Computed values

Calculations on IOCl (space group P2$_{1}$/c, No. 14) with r²SCAN+rVV10 shifted to the HSE06 gap yield a theoretical absorption threshold measured from the band-gap energy of 0.37 eV, a direct absorption onset at α = 10 μm⁻¹ of 3.28 eV, an absorption coefficient at 589 nm from direct transitions of 0.00 per μm and a maximum theoretical PV efficiency for a 0.5-micrometer-thick absorber (direct absorption only) of 5.2 %. Calculations on Gd$_{3}$WO$_{6}$(BO$_{3}$) (space group P6$_{3}$, No. 173) with r²SCAN yield a hole eff. mass (ab plane) of 9.0 m_e and a hole effective mass along [001] of 1.8 m_e. Calculations on SrGa$_{2}$Al$_{3}$ (space group C2/m, No. 12) with r²SCAN yield a second-order elastic constant C$_{46}$ of 13.4 GPa. Calculations on a Ce$_{2}$N$_{2}$Se(11-20) slab (space group P-3m1, No. 164) (thickness t = 7.8 Å) with PBEsol+D3(BJ)+U (remark: doubtful: it includes the strain energy of another functional's geometry) yield a surface formation energy of 1.61 J/m². Calculations on Cu$_{2}$BeGeS$_{4}$ (space group I-42m, No. 121) with HSE06 yield an enthalpy of formation of -0.61 eV/atom. Calculations on Ca$_{3}$Nb$_{2}$TiO$_{9}$ (space group P-3m1, No. 164) with HISS yield an electronic DOS in a window of about ±0.4 eV centered on the Fermi energy of 0.183 states/eV per atom. Calculations on InGa$_{5}$P$_{5}$Sb (space group P3m1, No. 156) (+2.4% (0001) biaxial strain, out-of-plane dimension fixed) with SevenNet-0 (machine-learned potential) yield a wavenumber of the lowest-lying optical phonon at the Brillouin zone centre (negative if imaginary) of 29.34 cm-1. With r²SCAN with HSE06 band edges, we obtain for substitutional nitrogen on the oxygen site (NO) in ordered Hf$_{0.25}$Ti$_{0.75}$O$_{2}$ (space group P-1, No. 2) (2i site at (0.04, 0.04, 0.38), under the growth conditions most favorable for the defect) (remark: further charges may be stable) a formation energy (charge +3, Fermi level at VBM) of -2.38 eV, a formation energy (charge +2, Fermi level at VBM) of -0.57 eV, a formation energy (charge +1, Fermi level at VBM) of 0.82 eV, a formation energy (charge 0, Fermi level at VBM) of 2.77 eV and a formation energy (charge -1, Fermi level at VBM) of 3.91 eV.